Computed values

According to HSE06+D3(BJ), GeSn₂S₆ in R-3, #148 has a conventional cell volume (hexagonal axes, Z = 3) of 559.7 Å³.
At the PET-OMat-S (machine-learned potential) level, CaCdNi₄O₈ in F-43m, #216 shows a conventional cell volume of 656.6 Å³ and a number of atoms in the cell of 56.